amorphous Hf0.8Si0.2O2 on Ge
functional: dielectric-dependent PBE0
remark: a learned potential made the glass; this method failed its lab check
computed insulator gap: 6.598 eV

Si0.8In0.2O1.9/Si stack
functional: dielectric-dependent PBE0
remark: a learned potential made the glass; this method failed its lab check
computed insulator gap: 7.092 eV